Simulation summary

[MACE-MPA-0 (machine-learned potential)] AlAgCoTi in P4mm, no. 99: unit cell volume (Z = 1) = 58.49 Å³
[r²SCAN] PdZrSc₂ in P4/mmm, no. 123: conventional cell volume (Z = 1) = 82.98 Å³
[PET-OMAD-S (machine-learned potential)] TaSi2 in P6/mmm: unit cell volume (Z = 1) = 43.45 Å³
[GGA-PBEsol] CoHfSi in Pnma, no. 62: conventional cell volume (12 atoms) = 168.2 Å³, volume per atom = 14.02 Å³